Calculated properties

In the lab, CaSe (Fm-3m) shows a heat capacity of 11.5 cal/(mol K) (298.15 K) and a standard entropy of 67 J/(mol K) (single crystal, 298 K). PET-OMAD-S (machine-learned potential) predicts that rock-salt calcium selenide (CaSe) (space group Fm-3m, #225) has a directionally averaged linear coefficient of thermal expansion (CTE) at 300 K of 15.11 ppm/K, a Grüneisen constant γ at 300 K of 1.402, a Cp at 300 K of 48.54 J/(mol K) and a S_298.15 of 70.66 J/(mol K).
DFT-PBEsol predicts that Sc2AlN3 (space group P-3m1, #164) has a S_298.15 of 84.12 J/(mol K).
DFT (r2SCAN) predicts that Pd2AsSe3 (space group C2/m, #12) has a ΔE_hull of 99 meV atom⁻¹, a cohesion energy of 3.36 eV per atom, an electronic density of states at the Fermi level N(EF) of 0.36 per eV per atom, a Sommerfeld parameter γ from the bare DOS at EF of 5.04 mJ/(mol K²) and a density ρ of 7.31 g/cc.
DFT (r2SCAN) gives Ba2In15Bi2 (space group R-3m, #166) a ΔE_hull of 105 meV atom⁻¹, a cohesion energy of 2.54 eV per atom, an electronic density of states at the Fermi level N(EF) of 0.44 per eV per atom, a Sommerfeld parameter γ from the bare DOS at EF of 19.9 mJ/(mol K²), a density ρ of 7.21 g/cc and a spin-orbit-corrected formation energy per atom of -0.190 eV per atom.
r2SCAN+rVV10 predicts that Sn3As2Se6 (space group P-3, #147) has a ΔE_hull of 128 meV atom⁻¹, a cohesion energy of 3.21 eV per atom, an electronic density of states at the Fermi level N(EF) of 0.015 per eV per atom, a Sommerfeld parameter γ from the bare DOS at EF of 0.3 mJ/(mol K²), a density ρ of 5.32 g/cc and a spin-orbit-corrected formation energy per atom of -0.228 eV per atom.
DFT (r2SCAN) predicts that Sc3SnN (space group Pm-3m, #221) has a ΔE_hull of 0.0 meV atom⁻¹, a cohesion energy of 5.32 eV per atom, an electronic density of states at the Fermi level N(EF) of 0.57 per eV per atom, a Sommerfeld parameter γ from the bare DOS at EF of 6.75 mJ/(mol K²), a density ρ of 5.06 g/cc and a spin-orbit-corrected formation energy per atom of -1.293 eV per atom.
DFT (r2SCAN) gives FeRuSi2 (space group Pmma, #51) a ΔE_hull of 62 meV atom⁻¹, a cohesion energy of 5.49 eV per atom, an electronic density of states at the Fermi level N(EF) of 0.12 per eV per atom, a Sommerfeld parameter γ from the bare DOS at EF of 1.08 mJ/(mol K²) and a density ρ of 7.79 g/cc.
DFT (r2SCAN) predicts that Pt4Cu3Ge (space group I4/mmm) has a ΔE_hull of 6 meV atom⁻¹, a cohesion energy of 5.06 eV per atom, an electronic density of states at the Fermi level N(EF) of 0.34 per eV per atom, a Sommerfeld parameter γ from the bare DOS at EF of 6.48 mJ/(mol K²), a density ρ of 15.78 g/cc and a spin-orbit-corrected formation energy per atom of -0.246 eV per atom.
PBEsol+DMFT predicts that La6Ni4N6Sb3P (space group Amm2, #38) has a Sommerfeld constant of 13.84 mJ/(mol K²).
DFT (r2SCAN) predicts that La3Rh3Si2 (space group Pnma, #62) has a ΔE_hull of 3 meV atom⁻¹, a cohesion energy of 5.67 eV per atom, an electronic density of states at the Fermi level N(EF) of 0.56 per eV per atom, a Sommerfeld parameter γ from the bare DOS at EF of 10.64 mJ/(mol K²) and a density ρ of 7.46 g/cc.
As measured, ZrS2 (P-3m1) has a linear thermal expansion coefficient of 11.7 10⁻⁶/K (300 to 1273 K), a heat capacity of 68.8 J/(mol K) (298 K) and a standard entropy of 18.7 cal/(mol K) (298 K). PET-OMAD-S (machine-learned potential) predicts that ZrS2 (zirconium disulfide) (space group C2/m, #12) has a frequency of the lowest Γ-point optical mode (negative values denote imaginary frequencies) of 66.27 1/cm, a directionally averaged linear coefficient of thermal expansion (CTE) at 300 K of 9.620 ppm/K, a Grüneisen constant γ at 300 K of 0.770, a Cp at 300 K of 68.64 J/(mol K) and a S_298.15 of 91.35 J/(mol K).
DFT (r2SCAN) gives NaSr3TaO6 (space group R-3c, #167) a vibrational entropy at 50 K of 18 J/(mol K), a vibrational entropy at 100 K of 72 J/(mol K), a vibrational entropy at 200 K of 178 J/(mol K), a vibrational entropy at 298 K of 263 J/(mol K), a vibrational entropy at 600 K of 437 J/(mol K) and a vibrational entropy at 1000 K of 572 J/(mol K).